Task: estimate the MS1 result for Sc₄P₃Se in No. 221.
Answer: volume per atom 19.4 Å³/atom

Task: estimate the r²SCAN result for Sr4SnN4 in P-1.
Answer: energy above hull (E_hull) 30 meV per atom, cohesive energy 3.98 eV per atom, density ρ 5.01 g/cm3 and formation energy with SOC -0.692 eV per atom

Q: What does r2SCAN+U shifted to the HSE06 gap give for Ra2AcUO6 in Fm-3m?
A: The static index of refraction (electronic only) is 2.00, the high-frequency relative permittivity is 4.01, the n at 589 nm is 2.05, the reciprocal dispersive power is 33, the energy at which direct absorption first reaches 1 per micrometre is 5.00 eV and the theoretical onset–gap separation (E_onset − E_gap) is 1.62 eV.

Q: What does r²SCAN give for the Co-Ni compound Co₁₂Ni₁₇ in No. 217?
A: The theoretical energy gap is 0.00 eV.